Computed values

Zn3SbTe2 (P3m1), (11-20) surface by r2SCAN+rVV10 -> γ_surf 0.40 J/m²
K2MgTe2 (Ibam) by r2SCAN+rVV10 -> modulus of rigidity (G) 8 GPa, modulus of elasticity in tension 20 GPa
La2YAlO6 (I4/m), on the lattice of La2ScAlO6 by r2SCAN -> calculated band gap 3.90 eV
inverse spinel NiFe₂O₄ (Imma, no. 74) by rev-vdW-DF2 (remark: in the model cell's axes, which needn't be the real crystal's) -> c11 263 GPa, c12 124 GPa, c13 137 GPa, c33 249 GPa, c44 64.3 GPa, c66 51.7 GPa
Fr2AgCuF6 (I4/mmm) by r2SCAN -> energy above the ground-state hull 0.0 meV atom⁻¹, theoretical density 7.12 g cm⁻³, formation energy with SOC -2.185 eV/atom
cubic HfTiFeCo (F4̄3m, no. 216) by r2SCAN -> ε″ (interband, 0.5 eV) 34, ε″ (interband, 0.75 eV) 14, ε″ (interband, 1 eV) 16, ε″ (interband, 1.25 eV) 16, ε″ (interband, 1.5 eV) 19, ε″ (interband, 2 eV) 23
monoclinic GeSiCSn (Cc, no. 9), at 2.5 GPa by HSE06 (remark: without LO-TO splitting) -> highest Γ-point phonon frequency 773 cm⁻¹
a-Hf₃₃.₃₃O₆₆.₆₇, Ag interstitial (Agᵢ), mean over sites by r2SCAN (remark: the same calculation in HSE06 failed its lab check; a learned potential made the glass) -> trap level E_t − E_v (2+/+) 0.25 eV, trap level E_t − E_v (+/0) 3.63 eV, trap level E_t − E_v (0/-) 3.19 eV, trap level E_t − E_v (+/-) 3.41 eV
tetragonal SnCdHg₂Se₄ (I4̄2m, no. 121) by r2SCAN -> mean atomic volume 31.5 A^3/atom
hexagonal Zr₂NiP₂ (P6₃/mmc, no. 194) by r2SCAN+SOC -> DOS within ~0.2 eV of E_F 0.181 states/eV per atom
monoclinic Ba₅In₂ (C2/c, no. 15) by r2SCAN -> electron count per formula unit in the interstitial region 0.22
NiIr2F9 (P321), at 300 K by r2SCAN+U -> a-axis lattice thermal conductivity of a single 100 nm grain 2.7 W m-1 K-1, lattice thermal conductivity along the b axis within a single 100 nm grain 2.7 W m-1 K-1, lattice thermal conductivity along the c axis within a single 100 nm grain 3.7 W m-1 K-1
tetragonal ZnSb₂ (P4₃2₁2, no. 96) by r2SCAN + SOC -> r2SCAN band gap with spin-orbit coupling 0.93 eV
hexagonal AgCoO₂ (P6₃/mmc, no. 194), at 300 K by r2SCAN+U -> phononic part of the thermal conductivity for heat flow along the crystallographic a axis 98 W m-1 K-1, κ_L along b 98 W m-1 K-1, κ_lat (c axis) 46 W m-1 K-1
Sc2Cu3Si (P63/mmc) by r2SCAN, with independent particles -> thin-film extinction coefficient (k) at λ = 365 nm 2.38, n (film, λ = 365 nm) 2.17
hexagonal Rb₃Na₂CuP₂ (P6₃/mmc, no. 194) by r2SCAN+rVV10 -> mean atoms-in-molecules (AIM) charge on Rb 0.68 e, mean atoms-in-molecules (AIM) charge on Na 0.78 e, mean atoms-in-molecules (AIM) charge on Cu -0.20 e, mean atoms-in-molecules (AIM) charge on P -1.71 e